First-principles data

Task: estimate the r²SCAN+U result for PdNiAg2O4 in P2/m.
Answer: magnetic moment per formula unit 0.00 μB

Q: What does r²SCAN give for Na5VO8S in P21?
A: The total spin moment per formula unit is 0.00 μB.

Q: What does GGA-PBE give for copper metaphosphate in I4122?
A: The magnetic moment per formula unit is 1.00 μB.

Task: estimate the r²SCAN result for FeMnCu3S4 in F-43m.
Answer: magnetic moment per formula unit 0.00 μB

Q: What does HSE give for HgMgTe2 in R3m?
A: The net magnetic moment is 0.00 μB/formula unit.

Q: What does r²SCAN+rVV10 give for NbOI3 in C2?
A: The magnetic moment is 0.00 μB per formula unit.

Q: What does r²SCAN give for europium orthosilicate in P-3m1 (remark: the magnetic order is undecided)?
A: The net moment is 14.0 μB/formula unit.

Q: What does r²SCAN give for Ga4Ti3 in P2/m (remark: the magnetic order is undecided)?
A: The magnetic moment per formula unit is 0.00 μB.

Task: estimate the r²SCAN result for calcium pentafluoroaluminate in P21/c.
Answer: total magnetic moment per formula unit 0.00 μB

Task: estimate the r²SCAN result for Mg3SrO4 in Pm-3m.
Answer: magnetic moment per formula unit 0.00 μB

Task: estimate the r²SCANh result for ZnCa4O5 in R-3m.
Answer: total spin moment per formula unit 0.00 μB

Q: What does r²SCAN give for NiCo8Fe4Mn3 in Pm-3m?
A: The total spin moment is 35.35 μB/formula unit.

Task: estimate the r²SCAN result for Ru2PtBa6O12Cl2 in P-3m1.
Answer: total magnetic moment per formula unit 0.00 μB

Q: What does r²SCAN give for Mn3Ni2O8 in C2/m?
A: The magnetic moment per formula unit is 5.00 μB.

Q: What does PBE+U give for H4CoO2BrCl in Cm (remark: another spin order may be lower)?
A: The total magnetic moment per formula unit is 3.00 μB.

Task: estimate the r²SCAN result for NiSi5P3 in F222.
Answer: magnetic moment 0.00 μB/formula unit